When AgZn3ScSe5 (space group Pm) is calculated with r2SCAN+rVV10 (remark: the magnetic order is undecided), the maximum atomic magnetic moment μ_max is 0.06 μB, the magnetization is 0.00 T and the absolute DOS spin polarization at EF is 18 %.
We ran r²SCAN on the cesium manganese nitride CsMnN2 (space group Cmce, orthorhombic) and found that its maximum atomic magnetic moment μ_max is 1.10 μB, its magnetization is 0.00 T, its absolute DOS spin polarization at EF is 0.00 % and its magnetic energy difference ΔE = E_other − EFM (lowest-energy other order) is -128 meV per magnetic atom.
We ran r2SCAN+rVV10 on Sn2NbTe6 (space group P63/mmc) (remark: the magnetic order is undecided) and found that its maximum atomic magnetic moment μ_max is 0.72 μB, its magnetization is 0.04 T, its absolute DOS spin polarization at EF is 15 % and its magnetic energy difference ΔE = E_other − EFM (lowest-energy other order) is 1 meV per magnetic atom.
When the gadolinium manganese oxide Gd2Mn2O7 (space group Fd-3m, cubic) is calculated with r²SCAN, the maximum atomic magnetic moment μ_max is 6.81 μB, the magnetization is 1.87 T and the magnetic energy difference ΔE = E_other − EFM (lowest-energy other order) is 4 meV per magnetic atom.
We ran r²SCAN on the calcium zirconium arsenide Ca3Zr4As3 (space group P2_1/m, monoclinic) and found that its maximum atomic magnetic moment μ_max is 0.42 μB, its magnetization is 0.00 T, its absolute DOS spin polarization at EF is 0.00 % and its magnetic energy difference ΔE = E_other − EFM (lowest-energy other order) is -15 meV per magnetic atom.
We ran r2SCAN+U on Ba2CuO3 (space group Immm) and found that its maximum atomic magnetic moment μ_max is 0.50 μB and its magnetization is 0.00 T.
We ran r2SCAN+U on NiZr2O5 (space group C2/c) and found that its maximum atomic magnetic moment μ_max is 1.64 μB, its magnetization is 0.00 T and its magnetic energy difference ΔE = E_other − EFM (lowest-energy other order) is -42 meV per magnetic atom.
We ran r2SCAN0 on Sc8MoSi7O28 (space group Cm) (remark: the magnetic order is undecided) and found that its maximum atomic magnetic moment μ_max is 0.94 μB and its magnetization is 0.05 T.